Computed values

When CsInS2 (C2/c) (at the lattice parameters of CsGaS2) is calculated with GGA-PBEsol, the static dielectric constant is 8.0.
When Pb2Mn3(HPO4)2(PO4)2 (P21/c) is calculated with r2SCAN+U shifted to the HSE06 gap, the refractive index at 589 nm (at 9° from a) is 1.79, the refractive index at 589 nm (along b) is 1.80 and the refractive index at 589 nm (nearly perpendicular to the ab plane) is 1.80.
We ran r²SCAN on half-Heusler ZrIrSb and found that its mean Bader charge (Zr) is 1.72 e, its mean Bader charge (Ir) is -1.69 e and its mean Bader charge (Sb) is -0.03 e.
We ran r2SCAN+rVV10 on BaCuPuTe4 (P2_1/m) and found that its nearest neighbours (Cu–Te) is 2.52 Å, its nearest neighbours (Pu–Te) is 3.11 Å and its nearest neighbours (Ba–Te) is 3.42 Å.
We ran r²SCAN on Ti2Co2Ga (P4/mbm) and found that its permittivity at 633 nm (ε1) is 6.2 and its permittivity at 633 nm (ε2) is 28.
We ran r2SCAN with HSE06 band edges on a F atom occupying a S lattice site (FS) in RhSnS (P2_1/c) (at the allowed chemical potentials that minimize its formation energy) (remark: further charges may be stable) and found that its formation energy with Fermi level at valence band top (charge +1) is 2.06 eV, its formation energy with Fermi level at valence band top (charge 0) is 1.67 eV and its formation energy with Fermi level at valence band top (charge -1) is 1.88 eV.
When CaMg3GeN4 (Cm) is calculated with r²SCAN, the energy above hull is 47 meV/atom, the cohesive energy is 4.22 eV/atom and the density is 3.49 g/cm³.
We ran GGA-PBEsol on yttrium dialuminide (Fd-3m) and found that its density is 3.988 g/cm³, its mean distance to the nearest neighbour is 2.919 Å, its lattice constant a is 7.807 Å and its mean distance from the Y site to its 16 nearest neighbours is 3.273 Å. Experiment gives YAl2 (Fd-3m) a density of 3.933 g/cm³ (X-ray density) and a = 7.843 Å (Cu2Mg type).
We ran AM05 on Al4NAs3 (Amm2) (remark: doubtful: the average over energy may be far from the value at the Fermi level itself, and can even change the other way) and found that its density of states within about 0.2 eV of the Fermi level is 0.111 states/eV per atom.
When La4TaAs2Te (P2/m) is calculated with PET-MAD-S 1.6 (machine-learned potential), the lowest optical phonon at the zone centre (negative if imaginary) is -71.07 cm⁻¹.
When an Y-on-Zr antisite defect (YZr) in Y4Zr3O12 (P-1) (Wyckoff 2i, x = 0.15, y = 0.6, z = 0.33, growth conditions giving the defect its lowest formation energy) is calculated with r2SCAN with HSE06 band edges, the formation energy with Fermi level in mid gap is -0.52 eV.
When Ti2W2Rh (I4/mmm) is calculated with r²SCAN, the permittivity at 633 nm (ε1) is 0.88 and the permittivity at 633 nm (ε2) is 32.
When CuNb2Te4 (Pm) is calculated with r²SCAN, the reflectance (450 nm) is 40 %, the reflectance (550 nm) is 37 %, the reflectance (633 nm) is 35 % and the reflectance (650 nm) is 35 %.
When chalcopyrite magnesium silicon arsenide is calculated with r²SCAN, the largest longitudinal e is 0.14 C/m², the largest longitudinal d is 1.7 pC/N, the largest shear d is 4.8 pC/N, the size of hydrostatic d is 0.0 pC/N, the largest longitudinal g is 17.8 mV m/N and the largest thickness coupling k2 is 0.2 %.
We ran PET-OMAD-S (machine-learned potential) on ordered Na0.5Li0.5NbS2 (P-3m1) and found that its shear modulus (Hill average) is 49.89 GPa, its Young's modulus (Hill average) is 123.6 GPa, its elastic constant C11 is 166.1 GPa, its elastic constant C12 is 59.54 GPa, its elastic constant C13 is 34.76 GPa and its elastic constant C33 is 129.2 GPa.
We ran HSE06 on RbAu2PS4 (I222) and found that its lowest optical phonon at the zone centre (negative if imaginary) is 22.58 cm⁻¹.